Simulation summary

MnAuZn₄ (No. 191) / r2SCAN / abs(m_spin) on Mn (SOC): 3.88 μB
Cs2Tl2MnCl6 (C2/m) / r²SCAN+U+rVV10 / abs(m_spin) on Mn (SOC): 4.52 μB / total spin magnetic moment with spin-orbit coupling: 5.00 μB per formula unit
Ag₂HgAuCl₆ (No. 1) / r²SCAN+rVV10 / abs(m_spin) on Au (SOC): 0.40 μB
Sr₂InIrO₆ (No. 12) / r2SCAN / abs(m_spin) on Ir (SOC): 0.70 μB / abs(m_spin) on O (SOC): 0.08 μB
NaHgCrCl6 (P-31c) / r²SCAN+U+rVV10 / abs(m_spin) on Cr (SOC): 2.74 μB
CsPuSnI₆ (No. 149) / r²SCAN+U / abs(m_spin) on Pu (SOC): 4.76 μB / total spin magnetic moment with spin-orbit coupling: 4.86 μB per formula unit
KYbP₂O₇·2H₂O (No. 14) / r2SCAN / abs(m_spin) on Yb (SOC): 0.88 μB / total spin magnetic moment with spin-orbit coupling: 0.92 μB per formula unit
FePt₁₄Ga (No. 38) / r2SCAN / abs(m_spin) on Fe (SOC): 3.48 μB
Na₂U(PO₄)₂ (No. 147) / r²SCAN+U / abs(m_spin) on U (SOC): 1.62 μB / total spin magnetic moment with spin-orbit coupling: 1.90 μB per formula unit
NiAgAu₄ (No. 123) / r2SCAN / abs(m_spin) on Ni (SOC): 0.62 μB
KTl₂Co₂F₇ (No. 5) / r²SCAN+U / abs(m_spin) on Co (SOC): 2.62 μB
FeRu₄Ir₄ (No. 139) / r2SCAN / abs(m_spin) on Fe (SOC): 3.01 μB / total spin magnetic moment with spin-orbit coupling: 2.37 μB per formula unit
CuMnIO₆ (No. 102) / r2SCAN / abs(m_spin) on Cu (SOC): 0.65 μB / abs(m_spin) on Mn (SOC): 3.19 μB
NiSnF₄ (No. 2) / r²SCAN+U / abs(m_spin) on Ni (SOC): 1.75 μB
LiCm₂HO₃ (No. 71) / r2SCAN / Cm-site μ_spin magnitude (incl. SO coupling): 6.19 μB
NbFePt14 (P4/mmm) / r2SCAN / abs(m_spin) on Fe (SOC): 3.57 μB
U4Al7Si5 (I4/mmm) / r2SCAN / abs(m_spin) on U (SOC): 1.76 μB
RbTl₂NpF₈ (No. 119) / r²SCAN+U / abs(m_spin) on Np (SOC): 1.72 μB / total spin magnetic moment with spin-orbit coupling: 1.89 μB per formula unit
Hf₂PtAl₃ (No. 166) / r2SCAN / abs(m_spin) on Hf (SOC): 0.07 μB
Ti₂NiIr₂AgAl₂ (No. 115) / r2SCAN / abs(m_spin) on Ni (SOC): 0.75 μB
CoSbF₅ (No. 15) / r²SCAN+U / abs(m_spin) on Co (SOC): 2.61 μB
Co₃RhIr₄ (No. 51) / r2SCAN / abs(m_spin) on Rh (SOC): 0.25 μB
UBr₂Cl (No. 63) / r²SCAN+rVV10 / abs(m_spin) on U (SOC): 2.58 μB / total spin magnetic moment with spin-orbit coupling: 2.90 μB per formula unit
Rb₂PbNpO₆ (No. 225) / r2SCAN / abs(m_spin) on Np (SOC): 0.96 μB